r²SCAN+rVV10 gives glassy Ta-La-Si-O (cation ratio Ta:La:Si = 74:19:7) (remark: a learned potential made the glass; this method failed its lab check; its conductivities tend to be low) an AF thermal conductivity at 100 K of 0.352 W/(m·K), an AF thermal conductivity at 150 K of 0.467 W/(m·K), an AF thermal conductivity at 200 K of 0.550 W/(m·K), an AF thermal conductivity at 250 K of 0.611 W/(m·K), an AF thermal conductivity at 400 K of 0.716 W/(m·K) and an AF thermal conductivity at 500 K of 0.750 W/(m·K).
r²SCAN+SOC predicts that Ge2 Nb1 Sb2 Zr1 in P4mm has an E_f of -0.51 eV/atom.
PET-OMat-S (machine-learned potential) predicts that As3 Mg4 Rb1 in P4/mmm has a bulk elastic modulus of 25 GPa.
r2SCAN gives Ag1 Au1 Ni1 Sn2 in P3m1 (cell parameters taken from PdAuAgSn2) a density of states N(E) averaged over approximately EF ± 0.2 eV of 0.325 states/eV per atom.
r2SCAN gives Nb2 Si6 Ti1 in C222 (remark: metallic, and in good metals electrons carry most of the heat) a κe (Wiedemann–Franz, 300 K) of 45 W/(m·K), a Pugh's ratio B/G of 1.19, a P-wave velocity VP of 8.42 km/s, a shear wave velocity of 5.30 km/s, an average acoustic velocity of 5.83 km/s, a θ_Debye of 714 K and a glass limit of κ_lat of 1.8 W/(m·K).
PBEsol gives the (211) surface of Ga1 H1 Nb1 Ti2 in P4/mmm a specific surface energy of 2.14 J/m^2.
r²SCAN+rVV10 predicts that Ba5 Br5 In1 in C2/m has an E_f of -1.80 eV/atom.
r2SCAN predicts that Ba2 F10 H1 P1 in P-1 has an electric field gradient (EFG) Vzz at hydrogen nuclei of 0.84 ×10²¹ V/m², a ηQ(H) of 0.14, an abs(CQ) for H of 0.058 MHz and a highest nuclear quadrupole resonance frequency of hydrogen of 0.046 MHz.
r²SCAN with HSE06 band edges gives the Ag vacancy in Ag2 B1 Ga1 O4 in I-4 (on the 2c site with fractional coordinates (0, 0.5, 0.25)) a (0/-) thermodynamic transition level above the valence band edge of 1.07 eV and a (0/-) thermodynamic transition level below the conduction band edge of 1.00 eV.
r²SCAN+rVV10 predicts that Ra3 Se1 Te2 in P-3m1 has a formation energy relative to the convex hull of 10 meV per atom, an E_coh per atom of 4.19 eV/atom, a density of 6.33 g/cm^3 and a ΔEf with SOC of -2.067 eV/atom.
PBEsol gives a neutral Mg vacancy (site 1 of 3) in Mg6CuGaO8 in P4/mmm (32-atom cell, from the pure elements) an E_f of 4.23 eV.
r²SCAN+U gives Co1 Fe4 Mg1 O8 in R3m (at 600 kelvin) a lattice contribution to the thermal conductivity along a within one grain of size 100 nm of 5.4 W/(m·K), an intragranular κ_lat along the b axis (grain size 100 nm) of 5.4 W/(m·K) and a c-axis lattice thermal conductivity of a single 100 nm grain of 5.0 W/(m·K).
HSE12s predicts that the (311) surface of Mg2Si in Fm-3m (17.2 Å film) has a surface EA of 3.63 eV.
mBEEF gives Ga1 In1 P1 Sb1 in R3m a density of states N(E) averaged over approximately EF ± 0.2 eV of 0.118 states/eV per atom.
optB88-vdW gives Mg2NiAu3 in R-3m (remark: without LO-TO splitting) a highest-frequency Γ mode without LO–TO splitting of 288 cm-1.
r2SCAN predicts that Cs2RbK(TeO3)2 in P-3m1 has a DOS effective mass md* of the conduction band of 2.5 m_e, an effective conduction band density of states (300 K) of 9.8e+19 per cm³, an energy of the next conduction band above the lowest one of 0.71 eV, an effective hole mass of 5.1 m_e, a density of states effective mass of holes of 13 m_e and an effective density of states for holes at T = 300 K of 1.2e+21 per cm³.